CdZnO2 (Cmc2_1, orthorhombic) by PBEsol → volume of the unit cell 205.1 Å³, number of formula units Z 4
La6PdAu2 (P21/c) by r²SCAN → volume of the unit cell 584.6 Å³, number of atoms in the cell 18